LuSI (Pmmn)
functional: HSE06+D3
volume of the conventional unit cell: 184.4 Å³
number of atoms in the cell: 6

H6IrNaSr (P3m1)
functional: r2SCAN+rVV10
volume of the conventional unit cell: 99.73 Å³
number of atoms in the cell: 9
volume per atom: 11.08 Å³

AlGaRu2 (P4/mmm)
functional: LDA
unit-cell volume: 51.94 Å³
number of atoms in the cell: 4

YNiCoO4 (P21/m)
functional: r2SCAN+U
unit cell volume: 156.2 Å³
number of atoms in the cell: 14

AlB2-type B2Ti
functional: OFR2
cell volume V (Z = 1): 25.54 Å³
volume per atom: 8.512 Å³

HHoO2 (Pmn21)
functional: r2SCAN+rVV10
cell volume V: 89.84 Å³
number of formula units Z: 2
volume per atom: 11.23 Å³

W2MoCrN4 (P-62m)
functional: PET-OMat-S (machine-learned potential)
cell volume (24 atoms): 232.9 Å³

Ag7Ca2 (Cmcm)
functional: r2SCAN
cell volume V: 736.6 Å³
number of formula units Z: 4

BIrLi (Fddd)
functional: PBE
volume of the unit cell (Z = 16): 602.4 Å³
volume per atom: 12.55 Å³

La12Cu5Si3BSe12S16 (P1)
functional: rev-vdW-DF2
unit-cell volume (49 atoms): 1127 Å³
volume per atom: 23.00 Å³

Fe2O7Sr2 (Fd-3m)
functional: r2SCAN
conventional cell volume (88 atoms): 1047 Å³

CsInBr2 (C2/c)
functional: PET-OMAD-S (machine-learned potential)
unit cell volume: 645.8 Å³
number of formula units Z: 4